formula  symmetry  system  method  remark  result
Ba1 S5 Sn2  Pccn  temp. 600 K  r2SCAN+rVV10  -  phonon frequency below which 50% of the heat is carried 35 cm^-1; phonon frequency below which 90% of the heat is carried 135 cm^-1
Mn6 O12 U1  P-1  -  DFT (r2SCAN)  -  calculated VBM–CBM gap 0.76 eV
Pd3Ga  Cmcm  -  DFT (r2SCAN)  -  lightness in the CIE L*a*b* color space 82; redness (a*) 0.00; b* coordinate in CIELAB colour space 5; chroma in the CIE L*a*b* colour space 5
Cs1 S3  P-1  -  r2SCAN with spin–orbit coupling  -  valence-band spin splitting Δ_v 0.00 meV; VB spin-splitting coefficient α 0.00 eV Å; magnitude of the conduction-band spin splitting 0.00 meV; coefficient α of the linear-in-k spin splitting in the conduction band 0.00 eV Å
Ni1 Te2 V1  P-3m1  -  DFT (r2SCAN)  -  K_0 62 GPa
Bi1 In3 Te4  Immm  -  r2SCAN+rVV10  -  second-order elastic constant C11 80.3 GPa; second-order elastic constant C12 36.4 GPa; second-order elastic constant C13 32.2 GPa; second-order elastic constant C22 74.4 GPa; second-order elastic constant C23 28.0 GPa; second-order elastic constant C33 74.7 GPa
Mn2 Te6 Tl2 V1  C2/m  -  r2SCAN+rVV10  -  Mn magnetic moment 3.93 Bohr magnetons; V magnetic moment 2.20 Bohr magnetons
Y2BiS  R-3m  -  r2SCAN+rVV10  -  Re ε_r at 633 nm wavelength 4.7; imaginary part of the dielectric constant at a wavelength of 633 nm 8.2
Co1 Ge1 O4 Zn1  Cmcm  -  r2SCAN+U  -  largest local spin moment inside an integration sphere 2.62 Bohr magnetons; ΔE (lowest non-altermagnetic order minus lowest altermagnetic order) -4.4 meV per magnetic atom
Cr1 Si2 Zr1  Pbam  -  DFT (r2SCAN)  -  slope of ln(magnetic moment) vs. ln(volume) 3.62; bulk modulus 134 GPa
Zn(0001) deposited on β-gallia-structured Al2O3(100)  -  -  r2SCAN+rVV10  this method failed a lab check: a work of adhesion's change between two substrates  interface separation energy 0.410 J m-2; effective work of adhesion min(W_sep, 2γ_metal) 0.415 J m-2; θ_c 106 °
C4H3BrN2O  P21/c  -  r2SCAN+rVV10  -  main component V_zz of the EFG tensor at O -13.8 ×10²¹ V/m²; η_Q(O) 0.47; absolute value of eQV_zz/h at the oxygen nucleus 8.53 MHz; position of the highest-frequency peak in the oxygen NQR spectrum 2.46 MHz; main component V_zz of the EFG tensor at Br 80.9 ×10²¹ V/m²; η_Q(Br) 0.04